Simulation summary

In experiments on FeLuO3 (Pnma), the density is 8.46 g/cm³ (single crystal, X-ray density, X-ray diffraction). With r²SCAN+U, we obtain for FeLuO<sub>3</sub> (Fddd, No. 70) a density of 7.24 g/cm³ and an energy above competing phases of 135 meV/atom. With r2SCAN, we obtain for Ga<sub>2</sub>Ni<sub>4</sub>Ca (P4<sub>2</sub>/mnm, No. 136) a density of 7.01 g/cm³, an energy above competing phases of 54 meV/atom, a cohesive energy of 4.11 eV/atom and a states at Fermi level of 0.58 per eV per atom.